Simulation summary

PET-OMat-S+D3(BJ) (machine-learned potential) predicts that Hf3ZrO8 (space group P-42m) has a conventional cell volume of 133.1 Å³, a number of atoms in the cell of 12 and a volume per atom of 11.09 Å³. r2SCAN predicts that O3-NaScO2 (space group R-3m) has a volume of the conventional unit cell (hexagonal axes, 12 atoms) of 139.2 Å³. PBE+D3(BJ) predicts that SnF4 (tin fluoride) (space group I4/mmm) has a conventional cell volume (Z = 2) of 138.0 Å³. AM05 predicts that LiCuTi4S8 (lithium copper titanium sulfide) (space group F-43m) has a unit cell volume of 992.9 Å³, a number of atoms in the cell of 56 and a volume per atom of 17.73 Å³.